Computed values

Co2Pt3O8 [P4332] / r2SCAN+U / net spin moment 0.00 μB/atom
Pt2NiIrAl6 [P3m1] / optPBE-vdW / V/N 15.8 Å³/atom
Ba3MgSb2O9 [P63/mmc] / r2SCAN meta-GGA / rms displacement of Ba along c at 298 K 0.091 Å / u_rms of Ba perpendicular to c at 298 K 0.081 Å / rms displacement of Mg along c at 298 K 0.074 Å / u_rms of Mg perpendicular to c at 298 K 0.075 Å / rms displacement of Sb along c at 298 K 0.057 Å / u_rms of Sb perpendicular to c at 298 K 0.061 Å
BeCN2 [I-42d], P dopant on a N site, in equilibrium with the phases into which the crystal would decompose / r2SCAN with HSE06 band edges (remark: further charges may be stable) / ΔE_f(q = +3) with the Fermi energy at the VBM 3.40 eV / ΔE_f(q = +2) with the Fermi energy at the VBM 3.86 eV / ΔE_f(q = +1) with the Fermi energy at the VBM 4.70 eV / ΔE_f(q = 0) with the Fermi energy at the VBM 6.17 eV / ΔE_f(q = -1) with the Fermi energy at the VBM 10.67 eV / ΔE_f(q = -2) with the Fermi energy at the VBM 14.35 eV